Task: estimate the r²SCAN+U result for the (11-20) surface of NiTiO3 [R3c] (ending in O over O and O).
Answer: surface energy 1.6 J/m²